First-principles data

## Ca2NiRh3Sn4 intermetallic (P-4m2, no. 115)
r2SCAN results
spectral width of the hyperbolic regime: 0.00 eV
mean interband ε″ (800–2500 nm): 38

## Mg2RhAl6 intermetallic (P-3m1, no. 164)
r2SCAN results
spectral width of the hyperbolic regime: 0.00 eV
mean interband ε″ (800–2500 nm): 49

## AgAu2Zn8 intermetallic (Immm, no. 71)
r2SCAN results
spectral width of the hyperbolic regime: 0.00 eV
mean interband ε″ (800–2500 nm): 48

## Cu2Au2Ga (C2/c)
r2SCAN results
spectral width of the hyperbolic regime: 0.00 eV
mean interband ε″ (800–2500 nm): 44

## Pt5Zn4Ga (P4/mmm)
r2SCAN results
spectral width of the hyperbolic regime: 0.00 eV
mean interband ε″ (800–2500 nm): 17

## Pt12AgGa3 intermetallic (P4/mmm, no. 123)
r2SCAN results
spectral width of the hyperbolic regime: 0.00 eV
mean interband ε″ (800–2500 nm): 47

## CaYRhPt intermetallic (P4mm, no. 99)
r2SCAN results
spectral width of the hyperbolic regime: 0.00 eV
mean interband ε″ (800–2500 nm): 54

## WPd5Ag2 intermetallic (I4/mmm, no. 139)
r2SCAN results
spectral width of the hyperbolic regime: 0.00 eV
mean interband ε″ (800–2500 nm): 39

## HfCo3B2 (hafnium cobalt boride) (P6/mmm, no. 191)
r2SCAN results
spectral width of the hyperbolic regime: 0.00 eV
mean interband ε″ (800–2500 nm): 33

## Ca3Zn2Sn7 intermetallic (P2/m, no. 10)
r2SCAN results
spectral width of the hyperbolic regime: 0.00 eV
mean interband ε″ (800–2500 nm): 50

## CaIr4Zn8 intermetallic (I4/mmm, no. 139)
r2SCAN results
spectral width of the hyperbolic regime: 0.00 eV
mean interband ε″ (800–2500 nm): 20

## ScZnGaSn intermetallic (Pmmm, no. 47)
r2SCAN results
spectral width of the hyperbolic regime: 0.00 eV
mean interband ε″ (800–2500 nm): 33